First-principles data

KZnTiSe3 (P2_1/m) by r2SCAN+rVV10 → Ti magnetic moment 0.82 Bohr magnetons
YOsGeSi (P2_1/m) by DFT (r2SCAN) → absorptive part of the interband relative permittivity at 3 eV 14, absorptive part of the interband relative permittivity at 5 eV 11
melt-quenched amorphous In0.75Hf0.25O1.625 by r2SCAN with HSE06's shift (remark: a learned potential made the glass) → refractive index n at λ = 633 nm 2.097
BaLaMn2O6 (P4/mmm) by DFT (r2SCAN) → net magnetization 0.69 T, DOS spin polarization at E_F 100 %; vs measured: saturation moment per atom 0.6 μB (A-site ordered perovskite, tetragonal, in 5 T field, magnetization)